{"compound": "SrMg3Zn2", "space_group": "No. 191", "method": "r2SCAN meta-GGA", "main component V_zz of the EFG tensor at Zn [×10²¹ V/m²]": -2.98, "(V_xx − V_yy)/V_zz at the Zn site": 0.75, "modulus of the zinc nuclear quadrupole coupling e²Qq/h [MHz]": 8.80, "highest zero-field quadrupole resonance frequency of the Zn nuclei [MHz]": 2.43}
{"compound": "BaFeSbO6", "space_group": "P312", "system": "spins alternating (10-11) planes", "method": "OFR2", "largest on-site spin moment [μ_B]": 2.274}
{"compound": "α-diarsenic tritelluride", "space_group": "No. 12", "system": "F-on-Te substitution, Wyckoff 4i, x = 0.28, y = 0, z = 0.34, growth conditions giving the defect its lowest formation energy", "method": "r2SCAN+rVV10 with HSE06 band edges", "defect formation enthalpy with the Fermi energy at midgap [eV]": 0.88}
{"compound": "SbTeSe3", "space_group": "No. 11", "method": "r2SCAN+rVV10", "DOS at the Fermi level [per eV per atom]": 0.39}